Computed values

Ni4PtMn3Fe (Imm2) by PBEsol (remark: not the ground state) => average distance from Mn to its 12 nearest neighbors 2.563 Å